{"compound": "VPt3Zn2", "space_group": "P4/mmm", "method": "AM05", "unit cell volume [Å³]": 83.23, "number of formula units Z": 1}
{"compound": "indium bismuthide", "space_group": "Fm-3m", "method": "r²SCAN", "unit cell volume (Z = 4) [Å³]": 245.5, "volume per atom [Å³]": 30.68}